RuCuAl4 (space group P4/mmm) was studied in MACE-MPA-0 (machine-learned potential), where its unit-cell volume (6 atoms) equals 99.58 Å³.

Within r²SCAN+U, Ca16SmCu31O64 (space group P-1) is found to have a unit-cell volume (112 atoms) of 1242 Å³ and a volume per atom of 11.09 Å³.